According to rev-vdW-DF2, arsenic incorporated on the phosphorus sublattice (As<sub>P</sub>) (4-fold site) in barium palladium phosphide BaPd<sub>2</sub>P<sub>2</sub> in No. 69 (substituted fraction x = 1/12) has a DOS near E<sub>F</sub> (about ±0.4 eV) of 0.386 states/eV per atom.
At the r2SCAN level, a neutral interstitial hydrogen atom (H<sub>i</sub>) in zirconium niobium tungsten nitride ZrNbW<sub>2</sub>N<sub>4</sub> in No. 25 (supercell of 32 atoms) (remark: doubtful) shows a DOS near E<sub>F</sub> (about ±0.4 eV) of 0.283 states/eV per atom.
At the PBE level, neutral interstitial bismuth (Bi<sub>i</sub>) in CaZn<sub>2</sub>AsBi in No. 156 (supercell of 30 atoms) shows a DOS near E<sub>F</sub> (about ±0.4 eV) of 0.173 states/eV per atom.
According to r²SCAN+rVV10, NbTi<sub>3</sub>Si<sub>2</sub>Ge<sub>2</sub> in No. 6 has a DOS near E<sub>F</sub> (about ±0.4 eV) of 0.514 states/eV per atom.